First-principles data

[r2SCAN+rVV10] Ag2SrBaAs2 (space group P-3m1), temp. 300 K: lattice thermal conductivity within one 100 nm grain (a) = 2.3 W/(m K), lattice thermal conductivity within one 100 nm grain (b) = 2.3 W/(m K), lattice thermal conductivity within one 100 nm grain (c) = 1.5 W/(m K)
[r2SCAN meta-GGA] Ca5MoN5 (space group Pbcm): log moment slope with log volume = 0.03, hydrostatic bulk modulus = 91.1 GPa
[r2SCAN meta-GGA] Zn3AuNa2 (space group R-3m): quadrupole coupling size (Zn) = 11.8 MHz, highest NQR line (Zn) = 3.45 MHz
[DFT-LDA] CoSrGe3 (space group I4mm), compare: mixture: volume in LDA = 17.79 Å³ per atom, formation energy in LDA = -0.514 eV per atom
[r2SCAN meta-GGA] In2ScS4 (space group Imma): volume = 23.3 Å³/atom
[r2SCAN meta-GGA] Ga2CuPd4Ca (space group R-3m): electrons per atom (filled shells, Pd 4d) = 9.4, band centre from the Fermi level (filled shells, Pd 4d) = -3.28 eV, electrons per atom (filled shells, Cu 3d) = 9.8, band centre from the Fermi level (filled shells, Cu 3d) = -2.57 eV, electrons per atom (filled shells, Ga 4s) = 1.3, band centre from the Fermi level (filled shells, Ga 4s) = -6.91 eV
[r2SCAN meta-GGA] Al2BeS4 (space group I-42m): shear modulus = 39 GPa, Young's modulus = 96 GPa
[r2SCAN+U] VInO2 (space group C2/m): nearest neighbours (V–O) = 2.01 Å, nearest neighbours (In–O) = 2.25 Å
[optB88-vdW] InMo3 (space group P4/mmm) (remark: without LO-TO splitting): top optical phonon = 258 cm-1
[r2SCAN + spin-orbit coupling] Cu3AsS4 (space group P-43m) (remark: The undoped crystal's own electrons and holes change the coefficient by 10 μV/K or more up to 10²¹ per cm³ at 300 K, up to 10²¹ at 600 K and up to 10²¹ at 900 K, and the second set's often at heavier doping and lower temperature too. Those values hang on the overlap, and on giving electrons and holes the same relaxation time. r2SCAN can close a real gap. HSE06 gives these bands no gap): undoped Seebeck coefficient (300 K) = 22 μV/K, undoped Seebeck coefficient (600 K) = 38 μV/K, undoped Seebeck coefficient (900 K) = 43 μV/K
[r2SCAN+rVV10] Ba2P3 (space group P21/c): electron density of states mass = 3.6 m_e, effective density of conduction states at 300 K = 1.7e+20 per cm³, distance to the next conduction band = 0.00 eV, hole mass = 1.5 m_e, hole density of states mass = 1.4 m_e, effective density of valence states at 300 K = 4.3e+19 per cm³
[r2SCAN meta-GGA] Pd2Ni2TiZrHfAs4 (space group Pm): states at Fermi level with spin-orbit coupling = 0.11 per eV per atom
[GW (G0W0 from HSE06)] 2H-YCuO2 (space group P63/mmc), +1.2% biaxial strain in the (10-10) plane: calculated smallest direct gap = 4.324 eV
[HSE06 hybrid DFT] CrMnCa2O6 (space group P-1): calculated least direct gap = 2.06 eV
[r2SCAN+D3(BJ)] Pt3TeSSe4 (space group P3m1), +2% biaxial strain in the (0001) plane: lowest optical phonon at the zone centre (negative if imaginary) = 30.81 cm⁻¹
[r2SCAN+D3(BJ)] WTaS3Se (space group P1), substitutional Bi on the Se site (next to 2 Ta and 1 W), sublattice concentration 1/4: lattice constant a = 3.235 Å, lattice constant b = 5.641 Å, lattice constant c = 13.10 Å, mean distance from the doped site to its 3 nearest neighbours = 3.070 Å, change in volume per atom = 0.003 %
[r2SCAN meta-GGA] InZrRu2 (space group Fm-3m): bulk modulus = 190 GPa
[r2SCAN meta-GGA] YInP2O8 (space group I-4m2): highest phonon frequency = 1186 cm-1, highest longitudinal phonon frequency at gamma = 1186 cm-1, mean phonon frequency = 478 cm-1, Debye temperature of the mean phonon frequency = 917 K, widest phonon gap = 281 cm-1, zero point energy = 88.9 meV/atom
[HSE06 hybrid DFT] PdRb2H6 (space group Fm-3m): mean electron mass = 0.68 m_e
[r2SCAN+rVV10] PuLa2Rb3S6 (space group C2/m): electron density of states mass = 11 m_e, effective density of conduction states at 300 K = 9.1e+20 per cm³, distance to the next conduction band of its spin = 0.07 eV, distance to the conduction bottom of the other spin = 0.52 eV, hole density of states mass = 15 m_e, effective density of valence states at 300 K = 1.5e+21 per cm³
[MACE-MPA-0 (machine-learned potential)] AuPbBi (space group Fddd): elastic Debye temperature = 93.78 K
[r2SCAN with HSE06 band edges] AgBiSCl2 (space group Cmcm), Sn on Bi's site, in the growth that favours it most: formation energy with Fermi level in mid gap = 0.18 eV
[r2SCAN meta-GGA] Zn2CoLa8 (space group C2/m): Neel temperature = 54 K, mean field temperature = 104 K, Curie Weiss temperature = -34 K, magnon bandwidth = 80 meV, fastest magnon speed = 39 km/s, slowest magnon speed = 9.4 km/s
[r2SCAN meta-GGA] ZrAsP (space group P4/nmm): quadrupole coupling size (As) = 39.2 MHz, highest NQR line (As) = 19.6 MHz, field gradient Vzz (P) = -10.0 ×10²¹ V/m², field gradient's asymmetry (P) = 0.00
[rSCAN] Ga3AlPBi3 (space group Pmm2): density of states within about 0.2 eV of the Fermi level = 0.038 states/eV per atom
[HSE06 hybrid DFT] EuSb2O6 (space group P-31m): calculated band gap = 0.25 eV
[GGA-PBEsol] YTiRh2 (space group P4/mmm): phonon-limited resistivity at 300 K = 33.3 μΩ cm
[PET-OMAD-S (machine-learned potential)] CuV5 (space group Cmmm): volume = 12.7 Å³/atom
[r2SCAN+U] Pu3K4RbO12 (space group I4/m): energy above hull = 20 meV/atom, density = 5.87 g/cm³
[r2SCAN meta-GGA] YIr2 (space group P63/mmc): field gradient Vzz (Y) = -0.03 ×10²¹ V/m²
[r2SCAN+rVV10 and r2SCAN] TiGeTe4 (space group Cmc21): mean electronic permittivity = 16.92
[r2SCAN meta-GGA] NbZr5 (space group Cmmm): energy of formation = 0.10 eV/atom